{"compound": "MoTa₂K₃O₉", "space_group": "C2/m", "method": "r2SCAN+U", "energy above hull (E_hull) [meV atom⁻¹]": 32, "density [g/cc]": 6.31, "formation energy per atom including spin-orbit coupling [eV atom⁻¹]": -2.696}
{"compound": "BaCsAs₃", "space_group": "C2/m", "method": "r2SCAN+rVV10", "energy above hull (E_hull) [meV atom⁻¹]": 16, "cohesive energy of the solid [eV atom⁻¹]": 3.29, "density [g/cc]": 4.72}
{"compound": "LiNaSiF₆", "space_group": "P312", "method": "r2SCAN meta-GGA", "energy above hull (E_hull) [meV atom⁻¹]": 0.0, "cohesive energy of the solid [eV atom⁻¹]": 4.77, "density [g/cc]": 2.85}
{"compound": "ZnRaH₄", "space_group": "Pnma", "method": "r2SCAN meta-GGA", "energy above hull (E_hull) [meV atom⁻¹]": 0.0, "cohesive energy of the solid [eV atom⁻¹]": 2.46, "density [g/cc]": 5.41, "formation energy per atom including spin-orbit coupling [eV atom⁻¹]": -0.413}
{"compound": "GaTlRb₂F₆", "space_group": "Fm3̄m", "method": "r2SCAN meta-GGA", "energy above hull (E_hull) [meV atom⁻¹]": 17, "cohesive energy of the solid [eV atom⁻¹]": 3.97, "density [g/cc]": 5.07, "formation energy per atom including spin-orbit coupling [eV atom⁻¹]": -2.785}
{"compound": "Zn₂PbRb₂S₄", "space_group": "C2/m", "method": "r2SCAN+rVV10", "energy above hull (E_hull) [meV atom⁻¹]": 25, "cohesive energy of the solid [eV atom⁻¹]": 3.33, "density [g/cc]": 4.58, "formation energy per atom including spin-orbit coupling [eV atom⁻¹]": -1.028}
{"compound": "CsNiMnCl6", "space_group": "C2", "method": "r2SCAN+U+rVV10", "energy above hull (E_hull) [meV atom⁻¹]": 65, "density [g/cc]": 2.93}
{"compound": "C₁₀H₁₈CoN₂O₈", "space_group": "P2₁/c", "method": "r2SCAN+rVV10", "energy above hull (E_hull) [meV atom⁻¹]": 185, "cohesive energy of the solid [eV atom⁻¹]": 4.53, "density [g/cc]": 1.68}
{"compound": "NdRbSe₄", "space_group": "P4/nbm", "method": "r2SCAN+rVV10", "remark": "4f levels left out", "energy above hull (E_hull) [meV atom⁻¹]": 0.0, "density [g/cc]": 5.21}
{"compound": "SnAgNa₂Br₅", "space_group": "Cmc2₁", "method": "r2SCAN+rVV10", "energy above hull (E_hull) [meV atom⁻¹]": 68, "cohesive energy of the solid [eV atom⁻¹]": 2.92, "density [g/cc]": 4.22, "formation energy per atom including spin-orbit coupling [eV atom⁻¹]": -1.099}
{"compound": "C₁₃H₁₂N₂O₄", "space_group": "P2₁", "method": "r2SCAN+rVV10", "energy above hull (E_hull) [meV atom⁻¹]": 267, "cohesive energy of the solid [eV atom⁻¹]": 5.04, "density [g/cc]": 1.54}
{"compound": "Y2ZnPtO6", "space_group": "P21/c", "method": "r2SCAN meta-GGA", "energy above hull (E_hull) [meV atom⁻¹]": 43, "cohesive energy of the solid [eV atom⁻¹]": 5.73, "density [g/cc]": 7.66, "formation energy per atom including spin-orbit coupling [eV atom⁻¹]": -2.497}